Simulation summary

ZnTiF6·6H2O (R-3) by r2SCAN+rVV10 → vibrational entropy (50 K) 49 J/(mol K), vibrational entropy (100 K) 133 J/(mol K), vibrational entropy (200 K) 296 J/(mol K), vibrational entropy (298 K) 434 J/(mol K), vibrational entropy (600 K) 738 J/(mol K), vibrational entropy (1000 K) 996 J/(mol K)
Ti4CN3 (Pm-3m) by DFT-r2SCAN → vibrational entropy (50 K) 1.6 J/(mol K), vibrational entropy (100 K) 16.0 J/(mol K), vibrational entropy (200 K) 64.8 J/(mol K), vibrational entropy (298 K) 114.4 J/(mol K), vibrational entropy (600 K) 230.4 J/(mol K), vibrational entropy (1000 K) 327.2 J/(mol K)